At the PET-OMAD-S (machine-learned potential) level, trigonal Al₃ScN₄ in P3m1 shows a cell volume of 90.83 Å³ and a number of formula units Z of 1.
At the PBEsol level, rhombohedral PtRh₂ in R32 shows a cell volume (hexagonal axes, Z = 6) of 255.3 Å³.